[r2SCAN meta-GGA] Y2HfO5 (space group Cmcm), neutral O vacancy (V_O), O-rich: formation enthalpy = 6.9 eV
[MS0] ScZr9In2 (space group P4/mmm), neutral Sc-on-In antisite defect (Sc_In), relative to the pure elements, supercell of 24 atoms (remark: doubtful: it includes the strain energy of another functional's geometry): formation enthalpy = 1.6 eV
[r²SCAN+D3(BJ)] Mg7ZnO8 (space group Cm), neutral O vacancy (V_O) (site 7 of 8), relative to the pure elements, supercell of 32 atoms: formation enthalpy = 6.8 eV
[r2SCAN meta-GGA] HoScO3 (space group Pnma), neutral O vacancy, O-rich: formation enthalpy = 7.1 eV
[BLYP] Pd6BiO8 (space group Fm-3m), neutral Bi-on-Pd antisite, 30-atom cell, from the pure elements (remark: doubtful: it includes the strain energy of another functional's geometry): formation enthalpy = 0.0 eV
[r²SCAN+D3(BJ)+SOC] MgCu2SbS4 (space group I-42m), neutral Mg vacancy (V_Mg), relative to the pure elements, supercell of 32 atoms (remark: doubtful: it includes the strain energy of another functional's geometry): formation enthalpy = 2.9 eV
[DFT-LDA] Sc2InN (space group Cmcm), neutral Sc vacancy (4-fold site), 32-atom cell, from the pure elements (remark: doubtful: it includes the strain energy of another functional's geometry): formation enthalpy = 3.9 eV
[r2SCAN meta-GGA] chalcopyrite zinc germanium phosphide, neutral P vacancy (V_P), P-rich: formation enthalpy = 2.4 eV